At the GGA-PBEsol level, In3Ga3Sb2P4 in Cm, No. 8 shows a VRH shear modulus G of 32.72 GPa, a modulus of elasticity (Hill average) of 83.42 GPa, a Γ-point frequency of the computational cell's topmost phonon branch of 340.9 cm^-1, an InGaP2–InGaSb2 mixing energy (Cm endmembers as reference) of 40.77 meV atom⁻¹, a VRH Poisson's ratio of 0.275 and an empirically estimated Vickers hardness of 4.940 GPa.